DFT results

PBEsol gives Ga3O6Sc (space group No. 148) a conventional cell volume (hexagonal axes, Z = 6) of 632.2 Å³ and a volume per atom of 10.54 Å³.

rigid-ion Morse (force field) predicts that Ca4O10Zr3 (space group No. 139) has a conventional cell volume (Z = 2) of 484.4 Å³.

r2SCAN predicts that NPdTi2 (space group No. 160) has a conventional cell volume (hexagonal axes) of 152.0 Å³ and a number of formula units Z of 3.

r2SCAN+rVV10 gives Nb25S48 (space group No. 8) a conventional cell volume of 2821 Å³ and a number of atoms in the cell of 146.

r2SCAN gives W (space group No. 229) a conventional cell volume (2 atoms) of 31.81 Å³.

r2SCAN+rVV10 gives Au2BiInPd (space group No. 156) a conventional cell volume of 239.9 Å³ and a number of atoms in the cell of 10.

r2SCAN gives CeLi2MnS4 (space group No. 74) a conventional cell volume of 617.9 Å³, a number of formula units Z of 4 and a volume per atom of 19.31 Å³.

PBEsol predicts that B3InP2Sb2 (space group No. 115) has a conventional cell volume (Z = 1) of 141.8 Å³.

r2SCAN gives PdTl5Pb2 (space group I4/m) a conventional cell volume (Z = 4) of 909.4 Å³.

r2SCAN predicts that Fe2MnSn (space group P4/mmm) has a conventional cell volume (4 atoms) of 57.88 Å³.

LDA gives CaCl6Na2Pb (space group No. 146) a conventional cell volume (hexagonal axes, Z = 3) of 762.6 Å³.

r2SCAN gives α-Zr a conventional cell volume of 47.02 Å³ and a number of atoms in the cell of 2.

r2SCAN+U gives Tl2HgNpI6 (space group R3) a conventional cell volume (hexagonal axes, Z = 3) of 1502 Å³.

r2SCAN gives AuBa8Pd2Pt (space group No. 10) a conventional cell volume of 547.4 Å³ and a number of atoms in the cell of 12.

r2SCAN gives beta-HTa2 a conventional cell volume of 77.34 Å³ and a number of atoms in the cell of 6.

r2SCAN+U predicts that Na5NiO4 (space group Pbca) has a conventional cell volume (Z = 8) of 1103 Å³ and a volume per atom of 13.79 Å³.

r2SCAN gives Sn2Sr3Zn2 (space group No. 71) a conventional cell volume of 434.0 Å³ and a number of formula units Z of 2.

vdW-DF gives PdSrZn (space group No. 187) a conventional cell volume of 77.30 Å³ and a number of formula units Z of 1.

PET-MAD-S 1.6 (machine-learned potential) predicts that Ca3F3N (space group No. 221) has a conventional cell volume (7 atoms) of 110.0 Å³.

r2SCAN+D3(BJ) predicts that MgMn2O8 (space group P-3m1) has a conventional cell volume of 147.5 Å³ and a number of atoms in the cell of 11.

PET-OMat-S (machine-learned potential) gives PdSiZr (space group No. 189) a conventional cell volume (Z = 3) of 150.0 Å³.

r2SCAN gives SrYSe2F (space group P4/nmm) a conventional cell volume of 242.9 Å³, a number of atoms in the cell of 10 and a volume per atom of 24.29 Å³.

LDA gives ordered HfSe1.75S0.25 (space group No. 8) a conventional cell volume (24 atoms) of 554.8 Å³.

SCAN+rVV10 gives Sr4SnPbS6 (space group C2) a conventional cell volume of 642.2 Å³ and a number of formula units Z of 2.

PBEsol gives ZrNi4As2 (space group P42/mnm) a conventional cell volume of 181.8 Å³ and a number of atoms in the cell of 14.

PBEsol gives CaO6PtW (space group No. 149) a conventional cell volume of 116.0 Å³ and a number of formula units Z of 1.

r2SCAN predicts that MnCo5Al2 (space group I4/mmm) has a conventional cell volume (Z = 2) of 184.3 Å³.

PBE predicts that hexagonal YAlO3 (space group P63/mmc) has a conventional cell volume of 120.1 Å³ and a number of atoms in the cell of 10.

PBEsol gives CGeSi2 (space group No. 31) a conventional cell volume (8 atoms) of 118.2 Å³.

RPBE predicts that Al4AsP3 (space group No. 166) has a conventional cell volume (hexagonal axes) of 413.3 Å³ and a number of formula units Z of 3.

vdW-DF-cx predicts that inverse spinel In2MgS4 (space group No. 74) has a conventional cell volume (Z = 4) of 619.9 Å³ and a volume per atom of 22.14 Å³.

MACE-MPA-0 (machine-learned potential) predicts that CuPt-ordered AsIn2P has a conventional cell volume (hexagonal axes) of 337.1 Å³ and a number of formula units Z of 3.